Task: estimate the r²SCAN shifted to the HSE06 gap result for La2B4O9 (space group P-1).
Answer: refractive index at 589 nm (at 47° from b) 1.79, refractive index at 589 nm (at 27° from a) 1.82 and refractive index at 589 nm (at 38° from c) 1.83

Task: estimate the r²SCAN shifted to the HSE06 gap result for monoclinic Na2AgPtO4 (space group P2/m).
Answer: refractive index at 589 nm (at 18° from b) 2.05, refractive index at 589 nm (at 28° from c) 2.23 and refractive index at 589 nm (at 8° from a) 1.80

Task: estimate the r²SCAN shifted to the HSE06 gap result for triclinic KLiS2O7 (space group P-1).
Answer: refractive index at 589 nm (at 20° from b) 1.57, refractive index at 589 nm (at 34° from a) 1.58 and refractive index at 589 nm (at 37° from c) 1.58

Q: What does r²SCAN+rVV10 shifted to the HSE06 gap give for monoclinic K2TiBr4F2 (space group C2/m)?
A: The refractive index at 589 nm (at 51° from a) is 1.79, the refractive index at 589 nm (at 39° from c) is 2.08 and the refractive index at 589 nm (along b) is 2.18.

Task: estimate the r²SCAN shifted to the HSE06 gap result for monoclinic LiAgSc2Se4 (space group P2/m).
Answer: refractive index at 589 nm (perpendicular to the ab plane) 2.88, refractive index at 589 nm (along b) 3.15 and refractive index at 589 nm (along a) 3.16

Task: estimate the r²SCAN+rVV10 shifted to the HSE06 gap result for triclinic Cs4Al2S5 (space group P-1).
Answer: refractive index at 589 nm (at 38° from b) 1.95, refractive index at 589 nm (at 29° from a) 1.97 and refractive index at 589 nm (at 39° from c) 2.01

Q: What does r²SCAN shifted to the HSE06 gap give for Cu4Ga3AlSe8 (space group P1)?
A: The refractive index at 589 nm (at 36° from b) is 3.05, the refractive index at 589 nm (at 38° from c) is 3.11 and the refractive index at 589 nm (at 40° from a) is 3.11.

Q: What does r²SCAN+U shifted to the HSE06 gap give for trigonal RbCrMo2O8 (space group P-3m1)?
A: The refractive index at 589 nm (across c) is 1.95 and the refractive index at 589 nm (along c) is 1.94.